Calculated properties

r²SCAN run on GeCrF6 in R-3 finished: density of states within about 0.2 eV of the Fermi level = 0.311 states/eV per atom, spin polarisation near the Fermi level = 100 %, largest spin moment on one atom = 3.630 μB
LAK run on ScTaP2 in R-3m finished: density of states within about 0.2 eV of the Fermi level = 0.353 states/eV per atom, mean Fermi velocity = 5.592 10⁵ m/s
rVV10 run on Ti2SnSe6 in P-3m1 finished: density of states within about 0.2 eV of the Fermi level = 0.271 states/eV per atom, shear modulus (Hill average) = 19.60 GPa, Young's modulus (Hill average) = 50.01 GPa, elastic constant C11 = 103.8 GPa, elastic constant C12 = 27.46 GPa, elastic constant C13 = 17.22 GPa
LDA run on silicon ditelluride in I4/mcm, pressure: 3 GPa finished: density of states within about 0.2 eV of the Fermi level = 0.479 states/eV per atom
WC run on NbPtAl2 in P4/mmm, uniaxial strain ε = -0.75% along [001] finished: density of states within about 0.2 eV of the Fermi level = 0.437 states/eV per atom, mean Fermi velocity = 4.463 10⁵ m/s, energy relative to the unstrained cell = 0.099 meV/atom, uniaxial stress, positive in tension = -0.323 GPa
r²SCAN run on RuRh2 in P-3m1 finished: density of states within about 0.2 eV of the Fermi level = 1.044 states/eV per atom, mean Fermi velocity = 5.627 10⁵ m/s
LDA run on RhCuIn3 in I4mm finished: density of states within about 0.2 eV of the Fermi level = 0.429 states/eV per atom
r²SCAN run on Mg2Ir3Zn3 in Amm2 finished: density of states within about 0.2 eV of the Fermi level = 0.476 states/eV per atom
vdW-DF-cx run on Nb2ZrSeTe5 in P3m1, +2.4% biaxial strain in the (0001) plane finished: density of states within about 0.2 eV of the Fermi level = 0.711 states/eV per atom
LDA (VWN) run on HfNb2WP4 in Pmm2 finished: density of states within about 0.2 eV of the Fermi level = 0.358 states/eV per atom
BEEF-vdW run on SrCaZn2Si2 in P-3m1, (11-20) surface, 6.3 Å film finished: density of states within about 0.2 eV of the Fermi level = 0.489 states/eV per atom
HSE run on TiNbGaAl in Pmmm, (100) in-plane biaxial strain of +1% (remark: doubtful: the k-mesh, or the interpolation on it, may be too coarse) finished: density of states within about 0.2 eV of the Fermi level = 0.422 states/eV per atom
r²SCAN run on SrMn2C2 in I4/mmm, (100) surface plane, 5.3 Å thick (remark: doubtful) finished: density of states within about 0.2 eV of the Fermi level = 0.430 states/eV per atom, spin polarisation near the Fermi level = -36.31 %, largest spin moment on one atom = 3.070 μB
GGA-PBEsol run on AuAg2Sn4 in C2/m, +1.5% biaxial strain in the (001) plane finished: density of states within about 0.2 eV of the Fermi level = 0.405 states/eV per atom, energy relative to the unstrained cell = 3.254 meV/atom, mean in-plane stress, positive in tension = 1.414 GPa
HSE run on Hf3Sn in Cmcm finished: density of states within about 0.2 eV of the Fermi level = 0.512 states/eV per atom
r2SCAN+rVV10 run on ordered Sn0.25Si0.75 in P-6m2 finished: density of states within about 0.2 eV of the Fermi level = 0.103 states/eV per atom